Calculations on B6As5N (space group P31m, #157) with r2SCAN yield an average κ_L at room temperature of 110.8 W m⁻¹ K⁻¹, a lattice thermal conductivity perpendicular to the c axis at room temperature of 113.0 W m⁻¹ K⁻¹, a lattice thermal conductivity in the c direction at room temperature of 106.3 W m⁻¹ K⁻¹ and a Tr(κ_L)/3 at room temperature with zero isotopic mass variance of 112.1 W m⁻¹ K⁻¹.

Calculations on ordered Mg0.75Zn0.25O (space group Pm-3m, #221) (at p = 10 GPa) with r2SCAN yield an average κ_L at room temperature of 40.45 W m⁻¹ K⁻¹ and a Tr(κ_L)/3 at room temperature with zero isotopic mass variance of 43.15 W m⁻¹ K⁻¹.